DFT results

## PtTe2 (platinum ditelluride) [No. 62]
r2SCAN+rVV10 results
reflectance at 450 nm: 59 %
reflectance at 550 nm: 61 %
reflectance at 633 nm: 58 %
reflectance at 650 nm: 59 %

## scheelite-type LuVO4 [I41/a], +1.2% biaxial strain in the (110) plane
DFT-PBEsol results
static dielectric constant κ: 17.3

## FeCu2In4 intermetallic [No. 139]
DFT (r2SCAN) results
remark: not the ground state
lowest zone-center optical phonon frequency (negative if imaginary): 29.10 1/cm

## C28H14O6 [No. 14]
PBEsol+D3 results
conduction-band effective mass: 2.61 mₑ

## Sc6P2Te3Se [No. 12]
DFT (r2SCAN) results
resistivity × MFP, worst axis: 63.3 ×10⁻¹⁶ Ω m²

## ordered Hf0.8Ti0.2N [No. 166]
DFT (r2SCAN) results
minimum titanium–nitrogen bond distance d_min: 2.19 angstrom
minimum hafnium–nitrogen bond distance d_min: 2.22 angstrom

## Zn2(AsO4)(OH) [No. 2], free carriers (electrons)
HSE06 + SOC results
Seebeck coefficient S at T = 600 K and doping concentration 1e+18 cm⁻³: -456 μV/K
Seebeck coefficient S at T = 600 K and doping concentration 1e+19 cm⁻³: -262 μV/K
Seebeck coefficient S at T = 600 K and doping concentration 1e+20 cm⁻³: -98 μV/K

## ordered Hf0.5Zr0.5O2 [No. 7], (Al_Hf + Sc_Hf) complex, atomically ordered alloy
hybrid DFT (HSE06) results
remark: the host may rearrange around Al_Hf–Sc_Hf(+1); the host may rearrange around Al_Hf–Sc_Hf(0)
transition level ε(+/0) measured from the VBM: 0.63 eV
transition level ε(+/0) measured down from the CBM: 4.96 eV

## SrCdH4F8 [No. 22]
DFT-PBEsol results
conduction-band effective mass: 0.61 mₑ

## La2Cd2SbPO2 [No. 99]
DFT (r2SCAN) results
conduction-band effective mass: 0.42 mₑ

## antiperovskite Co3InN
DFT (r2SCAN) results
Co magnetic moment: 1.09 μ_B
In magnetic moment: -0.04 μ_B
N magnetic moment: 0.15 μ_B

## rubidium silver sulfide (RbAg3S2) [No. 12]
r2SCAN shifted to the HSE06 gap results
calculated excess of the optical onset over the energy gap: 0.12 eV
photon energy at which the direct absorption coefficient reaches 10 μm⁻¹: 2.54 eV
direct absorption coefficient at 589 nm: 7.7 per μm
ideal PCE at 0.5 μm absorber thickness (direct transitions only): 28.6 %

## Sr3AlO [Pm-3m]
SevenNet-0 (machine-learned potential) results
bulk modulus B_0: 39 GPa

## Si3CCl7 [C2/c]
r2SCAN+rVV10 results
energy above the convex hull: 67 meV atom⁻¹
cohesive energy of the solid: 4.04 eV per atom
ρ_calc: 2.12 g/cc

## V6Cr5Ni intermetallic [No. 71]
DFT (r2SCAN) results
ρ_calc: 6.87 g/cc

## cadmium mercury zinc selenide (Cd3Hg2Zn2Se7) [No. 160]
DFT-PBEsol results
formation enthalpy: -0.47 eV per atom